Computed values

compound  symmetry  system  method  remark  result
α-quartz GeO2  #152  native oxygen interstitial  DD-RSH-CAM  further charges may be stable  ε(−/2−) − Ev 5.89 eV; Ec − ε(−/2−) 2.04 eV
BaSiF6  #166  phosphorus substitutional on silicon  r2SCAN with HSE06 band edges  -  ε(+/−) − Ev 6.69 eV; Ec − ε(+/−) 3.48 eV
CaZn2Sb2  P-3m1  O on Sb's site  r2SCAN+rVV10 with HSE06 band edges  further charges may be stable  ε(0/−) − Ev 0.01 eV; Ec − ε(0/−) 0.49 eV
monoclinic HfO2  -  chromium interstitial  r2SCAN with HSE06 band edges  -  ε(2+/+) − Ev 3.60 eV; Ec − ε(2+/+) 2.08 eV; ε(+/0) − Ev 4.88 eV; Ec − ε(+/0) 0.81 eV; ε(0/−) − Ev 5.16 eV; Ec − ε(0/−) 0.53 eV
Ba2Ge  #62  barium vacancy, site 4c at 0.02 0.25 0.17  r2SCAN with HSE06 band edges  -  ε(0/−) − Ev 0.01 eV; Ec − ε(0/−) 0.31 eV; ε(−/2−) − Ev 0.02 eV; Ec − ε(−/2−) 0.29 eV
Sr2Ge3O8  C2/m  Li on Sr's site  r2SCAN with HSE06 band edges  -  ε(0/−) − Ev 1.19 eV; Ec − ε(0/−) 3.48 eV
SrHfO3  Pnma  Cl on O's site, site 4c at 0.48 0.25 0.57  HSE  -  ε(+/0) − Ev 5.85 eV; Ec − ε(+/0) 0.01 eV
zinc-blende GaAs  #216  defect pair of an indium substitutional on gallium and an oxygen substitutional on arsenic  HSE  -  ε(+/−) − Ev 0.86 eV; Ec − ε(+/−) 0.49 eV
Ag2MgGeO4  I-4  Sr on Ag's site, site 2c at 0 0.5 0.25  HSE  further charges may be stable  ε(+/0) − Ev 1.93 eV; Ec − ε(+/0) 0.05 eV
AgCuCdGeSe4  #82  magnesium substitutional on copper  HSE  -  ε(+/0) − Ev 0.81 eV; Ec − ε(+/0) 0.00 eV
Na2BeSiO4  #14  hydrogen interstitial  r2SCAN with HSE06 band edges  -  ε(+/−) − Ev 4.64 eV; Ec − ε(+/−) 1.88 eV
Si3N4 glass  -  bismuth substitutional on silicon, mean over sites  HSE  this method failed its lab check in oxides; a learned potential made the glass; the carrier often lies away from the defect  ε(−/2−) − Ev 3.46 eV; Ec − ε(−/2−) 0.75 eV
Ca4Bi2O  I4/mmm  Li on Ca's site, site 4c at 0 0.5 0  HSE  -  ε(0/−) − Ev 0.00 eV; Ec − ε(0/−) 1.43 eV
In2TeO6  P321  interstitial H  DD-RSH-CAM  -  ε(+/0) − Ev 4.40 eV; Ec − ε(+/0) 0.03 eV
L-Mg2NF  -  aluminum substitutional on magnesium  HSE  -  ε(+/0) − Ev 3.56 eV; Ec − ε(+/0) 0.04 eV
B2CS  #122  carbon antisite on the boron site  r2SCAN with HSE06 band edges  further charges may be stable  ε(+/−) − Ev 1.69 eV; Ec − ε(+/−) 0.54 eV